DFT results

According to DFT-PBEsol, hexagonal lanthanum oxysulfide (La2O2S) (under an applied pressure of 8 GPa) has a lowest optical phonon at the zone centre (negative if imaginary) of 115.8 cm⁻¹, a mean linear thermal expansion coefficient at 300 K of 6.057 10⁻⁶/K, a mean Grüneisen parameter at 300 K of 1.301, a heat capacity at constant pressure at 300 K of 108.45 J/(mol K) and an entropy at 298.15 K of 121.95 J/(mol K). Experimentally, La2O2S (hexagonal, P-3m1) at ambient pressure has a linear thermal expansion coefficient of 3 10⁻⁶/K (single crystal, in the basal plane).
According to r²SCAN+rVV10, harmonic, at constant volume, tungsten oxytrichloride (WOCl3) (space group P-1, triclinic) has a harmonic heat capacity at 298 K by r2SCAN of 107.0 J/(mol K).
According to PBEsol, harmonic, lutetium oxybromide (LuOBr) (space group P4/nmm, tetragonal) has a ratio of the lowest phonon gap's upper edge to its lower (1 if there is no gap) by PBEsol of 1.89, a zero-point energy by PBEsol of 43.1 meV per atom, a vibrational entropy at 298 K by PBEsol of 97.5 J/(mol K) and a harmonic heat capacity at 298 K by PBEsol of 64.8 J/(mol K).
At the DFT-PBEsol level, rhombohedral Sb (space group R-3m) (at 0.5 GPa) shows a lowest optical phonon at the zone centre (negative if imaginary) of 84.76 cm⁻¹, a mean linear thermal expansion coefficient at 300 K of 9.534 10⁻⁶/K, a mean Grüneisen parameter at 300 K of 0.941, a heat capacity at constant pressure at 300 K of 24.76 J/(mol K) and an entropy at 298.15 K of 45.85 J/(mol K). Measurements on Sb (R-3m) at ambient pressure find a heat capacity of 25.6 J/(mol K) (300 K). Measurements on Sb (rhombohedral, R-3m) at ambient pressure find a linear thermal expansion coefficient of 11 10⁻⁶/K (298 K). Measurements on Sb (trigonal, R-3m) at ambient pressure find a Grüneisen parameter of 0.92 (298 K) and a standard entropy of 46 J/(mol K) (298 K).
At the PBEsol+DMFT at 600 K level, YFeBr (space group P-3m1, trigonal) (double counting: following, kelvin: 600) shows a magnetic ions' share of the states at the poorer edge of the gap by DMFT, taken as 0 if there is no gap or a wide band sets it of 0.0 % and an electronic heat capacity coefficient by DMFT of 13.2 mJ/(mol K²).
According to PET-OMAD-S (machine-learned potential), 2H-LiNbS2 has a lowest optical phonon at the zone centre (negative if imaginary) of 57.64 cm⁻¹, a mean linear thermal expansion coefficient at 300 K of 12.99 10⁻⁶/K, a thermal expansion coefficient across the c axis at 300 K of 7.385 10⁻⁶/K, a thermal expansion coefficient along the c axis at 300 K of 24.20 10⁻⁶/K, a mean Grüneisen parameter at 300 K of 1.313 and a heat capacity at constant pressure at 300 K of 87.32 J/(mol K).
At the PET-OMAD-S (machine-learned potential) level, Mo3Ag (space group Pm-3m, cubic) shows a lowest optical phonon at the zone centre (negative if imaginary) of 133.5 cm⁻¹, a mean linear thermal expansion coefficient at 300 K of 10.10 10⁻⁶/K, a mean Grüneisen parameter at 300 K of 2.747, a heat capacity at constant pressure at 300 K of 96.68 J/(mol K) and an entropy at 298.15 K of 132.96 J/(mol K).
At the PET-OMAD-S (machine-learned potential) level, Cu3Sc2GaO6 (space group C2/m) shows a mean linear thermal expansion coefficient at 300 K of 2.854 10⁻⁶/K, a mean Grüneisen parameter at 300 K of 0.440, a heat capacity at constant pressure at 300 K of 236.9 J/(mol K) and an entropy at 298.15 K of 263.2 J/(mol K).
At the PET-OMAD-S (machine-learned potential) level, In4SbAs3 (space group P-43m, cubic) shows a mean linear thermal expansion coefficient at 300 K of 6.574 10⁻⁶/K, a mean Grüneisen parameter at 300 K of 0.751, a heat capacity at constant pressure at 300 K of 192.16 J/(mol K) and an entropy at 298.15 K of 324.64 J/(mol K).
At the self-consistent phonons (a learned potential corrected by PBEsol, on DFT's structure as the potential relaxed it when warm) level, Cs2KBi (space group P63/mmc, hexagonal) (temperature: 600) shows a vibrational entropy at 600 K by SCPH in a potential corrected to PBEsol of 312.8 J/(mol K), a temperature from which it is stable by SCPH in a potential corrected to PBEsol of 0.0 K and an anharmonicity σ, without zero-point motion, at 600 K by SCPH in a potential corrected to PBEsol of 0.59.
At the PBEsol, quasi-harmonic to first order, at constant pressure level, sodium triborate (NaB3O5) (space group Cc, monoclinic) shows a heat capacity at constant pressure at 300 K by PBEsol of 124.2 J/(mol K). When NaB3O5 (phase not stated) is measured, the heat capacity is 121.83 J/(mol K) (298.15 K).
According to PET-OMAD-S (machine-learned potential), Rh3Ni (space group P-6m2, hexagonal) has a lowest optical phonon at the zone centre (negative if imaginary) of 102.7 cm⁻¹, a mean linear thermal expansion coefficient at 300 K of 9.792 10⁻⁶/K, a thermal expansion coefficient across the c axis at 300 K of 10.38 10⁻⁶/K, a thermal expansion coefficient along the c axis at 300 K of 8.623 10⁻⁶/K, a mean Grüneisen parameter at 300 K of 2.642 and a heat capacity at constant pressure at 300 K of 95.72 J/(mol K).